Simulation summary

HSE06 run on CsBeCl3 (C2/m, No. 12) finished: theoretical least direct gap = 7.46 eV, theoretical band gap with spin-orbit coupling = 7.36 eV
HSE06 run on Cs3AcU2S9 (P-3m1, No. 164) finished: theoretical least direct gap = 1.48 eV, theoretical band gap with spin-orbit coupling = 1.10 eV, theoretical least direct gap with spin-orbit coupling = 1.13 eV